| formula | space group | method | remark | mixing energy relative to Pb and Cd in the Fm-3m structure [meV per atom] |
|---|---|---|---|---|
| Cd3Pb | Pm-3m | DFT-r2SCAN | doubtful: the cell and its end members may not have kept one structure | 46.74 |